Crystal & Symmetry & System & Method & Surface energy γ̄ (mean of top and bottom surfaces) [J/m²] & Mean tensile surface stress averaged over in-plane directions [N/m] \\
\hline
Zn$_{2}$GaCr$_{3}$Te$_{8}$(0001) surface & R$\bar{3}$m, no. 166 & Ga-terminated, with Zn beneath and, on the other side, Zn-terminated, with 4 Te beneath & r2SCAN+rVV10 & 0.52 & 0.5 \\
C40 TaSi2 & P6422 & (10-11) surface, ending in Si over TaSi and, on the other side, ending in 2 Si over Si & r2SCAN & 2.21 & 2.1 \\
Heusler Ni$_{2}$NbGa(111) surface & - & Ga-terminated, with Ni beneath and, on the other side, Ni-terminated, with Nb beneath & r2SCAN & 2.18 & 0.3 \\
Y$_{2}$Sc$_{2}$O(001) surface & P4/mmm, no. 123 & terminated by 2 Sc, with Y$_{2}$O beneath and, on the other side, Y$_{2}$O-terminated, with 2 Sc beneath & r2SCAN & 1.18 & 1.8 \\